Formula; Symmetry; Theory; Result
Sc2MgHf2; R-3m; r2SCAN; "Sc 3d electron count per atom (filled states) 1.9; barycentre of the filled part of the Sc 3d band referenced to the Fermi energy -1.02 eV; Hf 5d electron count per atom (filled states) 3.1; barycentre of the filled part of the Hf 5d band referenced to the Fermi energy -1.48 eV"
radium americium fluoride (Ra2AmF8); C2/m; r2SCAN; "Am 6d electron count per atom (filled states) 1.1; DOS-weighted average of E − E_VBM over occupied Am 6d states -3.63 eV; Am 5f electron count per atom (filled states) 5.7; DOS-weighted average of E − E_VBM over occupied Am 5f states -1.02 eV; F 2p electron count per atom (filled states) 5.6; DOS-weighted average of E − E_VBM over occupied F 2p states -2.31 eV"
BrCl5Cs2Os; I4mm; r2SCAN+rVV10; "Cs 5p electron count per atom (filled states) 6.0; DOS-weighted average of E − E_VBM over occupied Cs 5p states -7.51 eV; Os 5d electron count per atom (filled states) 6.1; DOS-weighted average of E − E_VBM over occupied Os 5d states -3.55 eV; Br 4p electron count per atom (filled states) 5.4; DOS-weighted average of E − E_VBM over occupied Br 4p states -2.62 eV"
yttrium plutonium fluoride (YPu2F8); C2/m; r2SCAN+U; "F 2p electron count per atom (filled states) 5.5; barycentre of the filled part of the F 2p band referenced to the Fermi energy -7.81 eV"
Sc5ZrAs6; C2/m; r2SCAN; "Sc 3d electron count per atom (filled states) 1.8; Zr 4d electron count per atom (filled states) 2.9; As 4s electron count per atom (filled states) 1.6; barycentre of the filled part of the As 4s band referenced to the Fermi energy -11.20 eV; As 4p electron count per atom (filled states) 4.0; barycentre of the filled part of the As 4p band referenced to the Fermi energy -3.15 eV"
lanthanum cobalt oxide (La4Co3O9); Pnma; r2SCAN+U; "O 2p electron count per atom (filled states) 4.9; DOS-weighted average of E − E_VBM over occupied O 2p states -3.17 eV"
Y-Rh-Sn compound YRh2Sn; Fm-3m; r2SCAN; "Sn 5p electron count per atom (filled states) 2.7; barycentre of the filled part of the Sn 5p band referenced to the Fermi energy -3.77 eV"
Sr4AuSb2; R-3m; r2SCAN+rVV10; "Au 5d electron count per atom (filled states) 9.9; barycentre of the filled part of the Au 5d band referenced to the Fermi energy -4.99 eV; Sb 5s electron count per atom (filled states) 1.8; barycentre of the filled part of the Sb 5s band referenced to the Fermi energy -9.63 eV; Sb 5p electron count per atom (filled states) 4.8; barycentre of the filled part of the Sb 5p band referenced to the Fermi energy -2.66 eV"